Computed values

According to r2SCAN, Nb3Ta10 (P-1) has a density of electronic states at ε_F of 1.25 per eV per atom. At the r2SCAN level, CoSb5Zr10 (I422) shows a density of electronic states at ε_F of 0.51 per eV per atom. According to r2SCAN, Ca3N6TaZr2 (C2/m) has a density of electronic states at ε_F of 0.15 per eV per atom. According to r2SCAN, Mg3N6Sc2Ta (C2/m) has a density of electronic states at ε_F of 0.28 per eV per atom.